Computed values

Task: estimate the r²SCAN result for Sc4AsTeSe2 (space group P2/m).
Answer: g(E<sub>F</sub>) 0.50 per eV per atom

Task: estimate the r²SCAN result for CaYO(BO<sub>3</sub>) (space group Pnma).
Answer: V<sub>zz</sub> at the B nucleus 2.73 ×10²¹ V/m², (V<sub>xx</sub> − V<sub>yy</sub>)/V<sub>zz</sub> at the B site 0.01, modulus of the boron nuclear quadrupole coupling e²Qq/h 2.68 MHz and maximum boron nuclear quadrupole resonance (NQR) frequency 1.34 MHz

Q: What does r²SCAN give for CaLaN<sub>4</sub> (space group C2)?
A: The lattice constant a is 6.513 Å, the unit-cell edge length b is 4.039 Å and the lattice parameter c is 6.527 Å.

When AuI (P42/ncm) is measured, the formation enthalpy is 0.2 kcal/mol (298 K).
Task: estimate the LAK result for AuI (space group P42/ncm) (remark: it relaxed far from the starting structure).
Answer: E<sub>form</sub> -0.23 eV atom⁻¹

Q: What does r2SCAN+rVV10 give for the (101) surface of TiSnS3 (space group Pnma) (ending in Sn over S and S)?
A: The Δz of surface Sn (positive away from the slab center) is -0.19 Å.

Task: estimate the r2SCAN+rVV10 result for RbCuHg<sub>2</sub>I<sub>6</sub> (space group P1).
Answer: hull distance 43 meV/atom, E<sub>coh</sub> 2.06 eV atom⁻¹, density ρ 5.31 g/cm^3 and DFT+SOC formation energy -0.538 eV atom⁻¹

Q: What does r2SCAN+rVV10 give for KHo<sub>2</sub>CuSe<sub>4</sub> (space group Cmcm)?
A: The root-mean-square displacement of potassium atoms along a at 298 K is 0.110 Å, the u<sub>rms</sub>(K) along b at 298 K is 0.116 Å, the rms displacement of K along c at 298 K is 0.163 Å, the root-mean-square displacement of holmium atoms along a at 298 K is 0.084 Å, the u<sub>rms</sub>(Ho) along b at 298 K is 0.095 Å and the rms displacement of Ho along c at 298 K is 0.092 Å.

Q: What does r2SCAN+U give for SmMn<sub>7</sub>O<sub>12</sub> (space group Im-3)?
A: The mean atoms-in-molecules (AIM) basin volume for Sm is 14.3 Å3, the mean atoms-in-molecules (AIM) basin volume for Mn is 8.2 Å3 and the mean atoms-in-molecules (AIM) basin volume for O is 11.3 Å3.